Simulation summary

formula  symmetry  method  remark  result
NaScSSe  P3m1  HSE06  -  unit cell volume 95.56 Å³; number of atoms in the cell 4
La2CrFeO6  Fm-3m  PBE  not the ground state  unit cell volume 482.6 Å³; number of atoms in the cell 40; volume per atom 12.07 Å³